Calculations on MgCdS2 (space group I-42d) with GGA-PBEsol yield a unit cell volume of 377.7 Å³ and a number of atoms in the cell of 16. With GGA-PBEsol, we obtain for Ra2MgF6 (space group I4/mmm) a volume of the unit cell (18 atoms) of 279.1 Å³ and a volume per atom of 15.50 Å³. Calculations on In2GaAl2Sb5 (space group Cm) with GGA-PBE yield a volume of the conventional unit cell of 650.3 Å³, a number of formula units Z of 2 and a volume per atom of 32.51 Å³. Calculations on Li2ScInTe4 (space group Fdd2) with r²SCAN yield a unit cell volume of 1702 Å³ and a number of formula units Z of 8. With PET-OMat-S (machine-learned potential), we obtain for Rh2Ga2Ge (space group C2/m) a unit-cell volume of 160.6 Å³ and a number of atoms in the cell of 10. With r²SCAN, we obtain for Mg3AuZn8 (space group R3m) a volume of the unit cell (hexagonal axes, Z = 3) of 562.0 Å³ and a volume per atom of 15.61 Å³. With r²SCAN, we obtain for ZrTi2N (space group P6_3/mmc) a unit cell volume of 120.0 Å³, a number of atoms in the cell of 8 and a volume per atom of 15.00 Å³. With r²SCAN, we obtain for Cs3KF4 (space group Cmmm) a volume of the unit cell of 401.8 Å³ and a number of formula units Z of 2. With GGA-PBE, we obtain for CsMnI3 (space group P63/mmc) a unit cell volume of 422.6 Å³ and a number of atoms in the cell of 10. With MS0, we obtain for Zr2TaC3 (space group P-3m1) a volume of the unit cell of 73.61 Å³ and a number of atoms in the cell of 6. Calculations on PtPdSi (space group P4/nmm) with PET-OMat-S (machine-learned potential) yield a cell volume V (6 atoms) of 89.01 Å³ and a volume per atom of 14.84 Å³. With GGA-PBE, we obtain for MgZn5S6 (space group Cm) a conventional cell volume of 495.9 Å³ and a number of atoms in the cell of 24. With PET-OMAD-S (machine-learned potential), we obtain for K4HF3 (space group Pm-3m) a unit-cell volume (8 atoms) of 153.6 Å³. With GGA-PBEsol, we obtain for Zr4AsP (space group Imma) a unit cell volume of 447.0 Å³ and a number of formula units Z of 4. With r²SCAN, we obtain for Ru3Ni (space group P-6m2) a conventional cell volume (4 atoms) of 51.54 Å³. Calculations on hexagonal close-packed elemental rubidium with GGA-PBE yield a volume of the conventional unit cell (2 atoms) of 184.2 Å³. Calculations on ScZrAg4 (space group P4/mmm) with PET-OMat-S (machine-learned potential) yield a unit cell volume of 114.6 Å³, a number of atoms in the cell of 6 and a volume per atom of 19.09 Å³. With GGA-PBE, we obtain for orthorhombic zinc germanium dinitride (space group Pna2_1) a volume of the unit cell of 189.3 Å³, a number of formula units Z of 4 and a volume per atom of 11.83 Å³. Calculations on YPdGa (space group Pnma) with GGA-PBE yield a unit cell volume of 239.3 Å³ and a number of formula units Z of 4. Calculations on VPd4Pt3 (space group Immm) with r²SCAN yield a conventional cell volume (Z = 2) of 237.0 Å³ and a volume per atom of 14.81 Å³. With PET-OMAD-S+D3(BJ) (machine-learned potential), we obtain for CsKCa2Sb2 (space group P4mm) a conventional cell volume (6 atoms) of 224.5 Å³. With r²SCAN, we obtain for K4InCl5 (space group I4/m) a cell volume (Z = 2) of 627.8 Å³. With r²SCAN, we obtain for Cd3Hg2S4Te (space group Imm2) a unit cell volume (20 atoms) of 547.8 Å³. With r²SCAN, we obtain for Ni2RuRe3O12 (space group Cmmm) a cell volume (36 atoms) of 383.0 Å³. With r²SCAN, we obtain for La4Ga4SeS (space group C2/m) a unit-cell volume (20 atoms) of 506.4 Å³. With HSE06+D3, we obtain for Y2Te2S (space group R-3m) a cell volume V (hexagonal axes, Z = 3) of 425.7 Å³. Calculations on PuGeO4 (space group I41/a) with r²SCAN+rVV10 yield a volume of the unit cell of 282.0 Å³ and a number of formula units Z of 4. With HSE, we obtain for Sr5Nb4O15 (space group P-3c1) a unit-cell volume (Z = 2) of 636.5 Å³. Calculations on BaCaMg (space group Imma) with r²SCAN yield a volume of the conventional unit cell of 515.5 Å³ and a number of atoms in the cell of 12. With rev-vdW-DF2, we obtain for Ge4BiSb3S4Te6 (space group Cm) a unit-cell volume (Z = 2) of 1003 Å³ and a volume per atom of 27.86 Å³. With GGA-PBE, we obtain for TiTaN (space group P3m1) a unit cell volume (3 atoms) of 38.93 Å³. Calculations on ScPt2Si3 (space group C2/m) with r²SCAN yield a unit-cell volume (Z = 4) of 393.1 Å³ and a volume per atom of 16.38 Å³.